Simulation summary

BLYP predicts that HfZr2TiN4 in No. 69 has a volume of the conventional unit cell of 382.8 Å³ and a number of formula units Z of 4.
PET-MAD-S 1.6 (machine-learned potential) predicts that RbPb2PBr2 in No. 187 has a volume of the conventional unit cell (6 atoms) of 194.0 Å³.
HSE06 predicts that Rb2PbUO6 in Fm-3m has a volume of the conventional unit cell of 616.8 Å³ and a number of formula units Z of 4.
r2SCAN predicts that Ta3Nb5 in No. 123 has a volume of the conventional unit cell of 144.3 Å³ and a number of atoms in the cell of 8.
PBE+D3(BJ) gives CuCl2 in No. 123 a volume of the conventional unit cell (3 atoms) of 75.38 Å³.
MACE-MPA-0 (machine-learned potential) predicts that CaMgTi2P4 in P4/mmm has a volume of the conventional unit cell of 144.2 Å³, a number of atoms in the cell of 8 and a volume per atom of 18.02 Å³.
r2SCAN predicts that ZnGaAl in No. 156 has a volume of the conventional unit cell of 47.67 Å³ and a number of atoms in the cell of 3.
r2SCAN gives Mg2LaPd2 in No. 69 a volume of the conventional unit cell (Z = 4) of 430.0 Å³.
r2SCAN predicts that BiAs in No. 160 has a volume of the conventional unit cell (hexagonal axes) of 171.9 Å³ and a number of atoms in the cell of 6.
vdW-DF2 gives C4H12Br6O4Ta2 in No. 2 a volume of the conventional unit cell (28 atoms) of 441.6 Å³.
r2SCAN gives LiGaSiO4 in No. 74 a volume of the conventional unit cell (Z = 4) of 255.4 Å³.
MACE-MPA-0 (machine-learned potential) gives CoZrSi2 in No. 31 a volume of the conventional unit cell (8 atoms) of 112.6 Å³.